Q: What does r2SCAN give for trigonal Ag2BaS2 (P-3m1, No. 164)?
A: The volume of the conventional unit cell is 120.5 Å³ and the number of formula units Z is 1.

Q: What does PBEsol give for tetragonal Bi2YO4Cl (P4/mmm, No. 123)?
A: The conventional cell volume is 130.8 Å³ and the number of atoms in the cell is 8.

Task: estimate the MACE-MPA-0 (machine-learned potential) result for monoclinic MgCaH4 (P2_1/m, No. 11).
Answer: unit cell volume (12 atoms) 129.9 Å³ and volume per atom 10.82 Å³

Task: estimate the r2SCAN result for rhombohedral Mg3Hg2SSe4 (R3m, No. 160).
Answer: unit cell volume (hexagonal axes) 804.7 Å³ and number of atoms in the cell 30

Q: What does r²SCAN+rVV10 give for orthorhombic InYBa2Se5 (Cmc2_1, No. 36)?
A: The unit cell volume (Z = 4) is 1070 Å³.

Task: estimate the PBE result for ZnSnN2 (P3m1).
Answer: unit-cell volume 56.29 Å³ and number of formula units Z 1

Task: estimate the PBE result for orthorhombic Mo3Nb (Cmmm, No. 65).
Answer: unit cell volume 130.2 Å³ and number of atoms in the cell 8

Q: What does r²SCAN+rVV10 give for monoclinic NaCaSiO4H (P2_1, No. 4)?
A: The unit cell volume is 183.4 Å³ and the number of formula units Z is 2.

Q: What does optB88-vdW give for orthorhombic MoWSTe3 (Imm2, No. 44)?
A: The unit-cell volume is 605.1 Å³, the number of formula units Z is 4 and the volume per atom is 25.21 Å³.

Q: What does PBEsol give for tetragonal AlAg6In (P4/mmm, No. 123)?
A: The unit-cell volume is 135.9 Å³, the number of formula units Z is 1 and the volume per atom is 16.99 Å³.

Task: estimate the PET-OMat-S (machine-learned potential) result for CsLuSe2 (P-3m1).
Answer: unit cell volume (Z = 1) 128.2 Å³ and volume per atom 32.05 Å³

Task: estimate the BLYP result for Ba3ThSe7 (Imm2).
Answer: cell volume V (Z = 2) 758.8 Å³

Task: estimate the PBEsol result for tetragonal GaNi2Zr2Sb (I-42d, No. 122).
Answer: cell volume V (24 atoms) 423.4 Å³ and volume per atom 17.64 Å³

Task: estimate the optB88-vdW result for cubic MgSiF6 (Fm-3m, No. 225).
Answer: conventional cell volume (Z = 4) 407.6 Å³ and volume per atom 12.74 Å³

Q: What does PBE give for spinel Ga2CdO4?
A: The unit cell volume (56 atoms) is 667.0 Å³.

Task: estimate the r2SCAN result for LaY3Al2 (Pmc21).
Answer: conventional cell volume 333.1 Å³ and number of formula units Z 2

Task: estimate the r²SCAN+U result for orthorhombic NbNa3O4 (Pmn2_1, No. 31).
Answer: unit-cell volume 250.9 Å³ and number of formula units Z 2

Q: What does PBEsol give for orthorhombic HfTi3C3 (Cmcm, No. 63)?
A: The cell volume V is 331.4 Å³ and the number of atoms in the cell is 28.

Task: estimate the r²SCANh result for monoclinic CdSrB2O5 (C2/c, No. 15).
Answer: cell volume V (Z = 8) 850.3 Å³ and volume per atom 11.81 Å³

Task: estimate the r²SCAN+rVV10 result for monoclinic C14H20O8 (C2, No. 5).
Answer: unit cell volume (84 atoms) 709.8 Å³ and volume per atom 8.450 Å³

Task: estimate the PBEsol result for rhombohedral SnInAlSrO6 (R3, No. 146).
Answer: unit cell volume (hexagonal axes) 365.2 Å³, number of formula units Z 3 and volume per atom 12.17 Å³

Q: What does PET-MAD-S 1.6 (machine-learned potential) give for LaAgF4 (P4/mmm)?
A: The unit cell volume (6 atoms) is 94.91 Å³.

Q: What does HSE06 give for dolomite-type CaSnB2O6?
A: The unit cell volume (hexagonal axes, 30 atoms) is 331.2 Å³ and the volume per atom is 11.04 Å³.

Q: What does r2SCAN give for monoclinic TaMg2N3 (C2/c, No. 15)?
A: The unit cell volume (24 atoms) is 247.4 Å³ and the volume per atom is 10.31 Å³.